Calculated properties

- Br$_3$CsSn (space group #127): PET-OMat-S (machine-learned potential) cell volume (10 atoms) 405.7 Å³
- Al$_3$Cu$_2$Pd (space group #123): DFT-PBEsol volume of the unit cell (6 atoms) 79.98 Å³, volume per atom 13.33 Å³
- PtSiTa (space group #216): mBEEF volume of the conventional unit cell (12 atoms) 206.6 Å³
- chalcopyrite MgSiP2 (space group I-42d): DFT-PBEsol volume of the conventional unit cell (16 atoms) 331.4 Å³